DFT results

- TiPd4Au3 intermetallic [I4/mmm]: DFT-r2SCAN bulk modulus B 172 GPa
- V4Mo3Ru [P4/mmm], 99Ru Mössbauer spectrum: DFT-r2SCAN Ru isomer shift relative to Ru metal 0.14 mm/s, nuclear quadrupole coupling constant of ruthenium 0.03 mm/s, Ru-site V_zz 0.36 ×10²¹ V/m², (V_xx − V_yy)/V_zz at the Ru site 0.00
- B6CdO18Sr6Zr [R-3]: DFT-r2SCAN electron effective mass m* 1.50 mₑ
- Mo2NbSe4Te2 [P3m1]: rev-vdW-DF2 mass density 6.839 g/cm^3, average nearest-neighbour interatomic distance 2.628 Å, lattice constant a 3.423 Å, unit-cell parameter c 20.48 Å, average Nb-site bond length (6 nearest neighbors) 2.602 Å
- Ba8IrAgAu2 intermetallic [P2/m]: DFT-r2SCAN Ba 5d PDOS at E_F (states/eV/Ba atom) 0.58, Ir 5d PDOS at E_F (states/eV/Ir atom) 0.11, Ag 4d PDOS at E_F (states/eV/Ag atom) 0.012, Au 5d PDOS at E_F (states/eV/Au atom) 0.018
- In2AlN3 (indium aluminum nitride) [Cmc21]: r²SCAN with spin–orbit coupling intrinsic thermopower at 900 K with a scattering rate proportional to the density of states -711 μV K⁻¹
- LaMnO4 (lanthanum manganese oxide) [P21/c]: r²SCAN+U and HSE06 ε(0) 17.7
- HgPbF6 (mercury lead fluoride) [R-3]: MACE-MPA-0 (machine-learned potential) (remark: doubtful: it relaxed to a cell whose proportions differ from the given one's by over 8%) average volume per atom 17.4 Å3/atom
- MgHfN2 (magnesium hafnium nitride) [I41/amd]: DFT-r2SCAN mass density 8.59 g/cm^3, energy relative to competing phases -158 meV per atom, cohesive energy (E_coh) 6.09 eV per atom
- cadmium pyroborate [P-1]: DFT-r2SCAN elastic stiffness C45 -11.7 GPa, elastic stiffness C46 8.2 GPa, elastic stiffness C56 -5.5 GPa
- BrCl4ITl2Zr [Cm], +1.5% biaxial strain in the (001) plane: DFT-PBEsol elastic strain energy 1.067 meV per atom, half-trace of the in-plane stress tensor (compression negative) 0.358 GPa
- LaInMo2O8 (lanthanum indium molybdenum oxide) [P-3m1]: r²SCAN+U bulk modulus B 30 GPa
- NbMnGa intermetallic [Imma]: DFT-r2SCAN ρλ along the worst axis 52.1 ×10⁻¹⁶ Ω m²
- FeS2 [I-42d], double counting: fixed, bands: r2scan, kelvin: 600: r²SCAN+DMFT at 600 K with a fixed double counting, paramagnetic calculated paramagnetic-phase band gap from dynamical mean-field theory 0.0 eV, DMFT mass enhancement 1.30, γ per formula unit (DMFT) 8.3 mJ/(mol K²), DMFT persistent local moment 0.36 μB, DMFT instantaneous local magnetic moment 1.82 μB
- TaFeNiIr intermetallic [Pmmm]: DFT-r2SCAN free-carrier plasma frequency 3.98 eV, root-mean-square Fermi velocity 4.68 ×10⁵ m/s, electrical resistivity times electron MFP 16.0 ×10⁻¹⁶ Ω m², lowest plasma frequency ω_p 3.87 eV, ω_p,max 4.14 eV, ρ × λ (best axis) 14.2 ×10⁻¹⁶ Ω m²
- SrPt3Se4 [Pm-3n]: r²SCAN+rVV10 modulus of rigidity (G) 34 GPa, Young's modulus 92 GPa
- Sr3PbO4 (strontium lead oxide) [I-43m], (100) face: DFT-r2SCAN surface energy σ 0.52 J m-2
- TiSnPtS6 (titanium tin platinum sulfide) [R3], at 4 GPa: r²SCAN+D3(BJ) lattice constant a 6.056 Å, unit-cell parameter c 16.10 Å, mass density 5.397 g/cm^3, average nearest-neighbour interatomic distance 2.402 Å, distance from sulfur to the closest atom in its first coordination shell 2.383 Å, maximum first-shell bond length around sulfur 2.545 Å
- AlBN2 [Pna21], (210) face: DFT-r2SCAN surface energy σ 1.73 J m-2
- K2Te [Fm-3m], Sb on Te's site: r²SCAN+rVV10 with HSE06 band edges (+/0) CTL above the VBM 0.57 eV, donor ionization energy (+/0) 2.42 eV, acceptor ionization energy (0/-) 1.96 eV, (0/-) CTL below the CBM 1.04 eV
- defect chalcopyrite Al2HgSe4, at 300 K: DFT-r2SCAN phonon frequency below which 50% of the heat is carried for a grain size of 100 nm 35 1/cm, phonon frequency below which 90% of the heat is carried for a grain size of 100 nm 105 1/cm
- O4Se4TiY4 [C2/m]: r²SCAN with spin–orbit coupling (remark: The undoped crystal's own electrons and holes change the coefficient by 10 μV/K or more up to 10¹⁸ per cm³ at 600 K and up to 10²⁰ at 900 K, and the second set's often at heavier doping and lower temperature too. Those values, of which some even have their sign reversed, hang on the gap, and on giving electrons and holes the same relaxation time. r2SCAN usually makes a gap too narrow. HSE06 gives these bands a gap of 1.18 eV) ratio of electrical conductivity to relaxation time along the highest-conductivity axis at 300 K without doping 6.3e-05 ×10¹⁸ per Ω m s, ratio of electrical conductivity to relaxation time along the highest-conductivity axis at 600 K without doping 0.081 ×10¹⁸ per Ω m s, ratio of electrical conductivity to relaxation time along the highest-conductivity axis at 900 K without doping 1.1 ×10¹⁸ per Ω m s, undoped σ/τ along the second-best conducting axis at 300 K 9.3e-06 ×10¹⁸ per Ω m s, undoped σ/τ along the second-best conducting axis at 600 K 0.014 ×10¹⁸ per Ω m s, undoped σ/τ along the second-best conducting axis at 900 K 0.17 ×10¹⁸ per Ω m s
- V6SnP (vanadium tin phosphide) [Pm-3]: DFT-r2SCAN unscreened Drude plasma frequency ħω_p 3.17 eV, lowest-energy plasmon 20.16 eV, −Re(ε)/Im(ε) at a wavelength of 633 nm 0.08, solar absorptivity of the opaque material 38 %, fraction of daylight transmitted by a 10-nm-thick film 17 %, interband ε_2 averaged over 800–2500 nm 49
- aluminium tetraoxycarbide [Cmc21]: DFT-r2SCAN a-axis CTE at 300 K 2.9 ppm/°C, thermal expansion coefficient along the b axis at 300 K 0.9 ppm/°C, α_c(300 K) 1.9 ppm/°C
- TaW3 intermetallic [Cm]: DFT-r2SCAN elastic stiffness C46 0.3 GPa
- chalcopyrite zinc silicon diarsenide [I-42d], temperature: 300, grain: 20: Boltzmann equation in PBEsol PBEsol-BTE ⟨κ_lat⟩ at 300 K 19.24 W/m·K, lowest directional κ_L at 300 K from the PBEsol phonon Boltzmann transport equation 17.48 W/m·K, κ_L,max/κ_L,min at 300 K from the PBEsol phonon BTE 1.15, average phonon linewidth-to-frequency ratio at 300 K from the Boltzmann transport equation with PBEsol 0.52 %, relative contribution of phonon coherences to the lattice thermal conductivity at 300 K (BTE, PBEsol) 0.83 %, directionally averaged κ_L at 300 K for 20 nm grains from the PBEsol phonon BTE 3.52 W/m·K [experiment: thermal conductivity 14 W/(m K) (298 K)]
- Ca5Ga intermetallic [P4/mmm]: HISS DOS near E_F (about ±0.2 eV) 0.622 states/eV per atom
- CsCuF5 (cesium copper fluoride) [Immm]: DFT-PBEsol (remark: doubtful) ΔH_f -1.70 eV per atom
- CsInBr3 [P-1]: r²SCAN+rVV10 Br 4p-band center vs. VBM (occupied states) -1.41 eV
- Ni4IrPt4 intermetallic [I4/mmm]: DFT-r2SCAN DOS at the Fermi level 0.90 per eV per atom
- O2TeV [C2/m]: r²SCAN+U+rVV10 spectral position of the reflectivity minimum 520 nm, R_min at the reflectivity dip 47 %
- cubic dirubidium hexafluoromanganate: r²SCAN+U bulk modulus B 21 GPa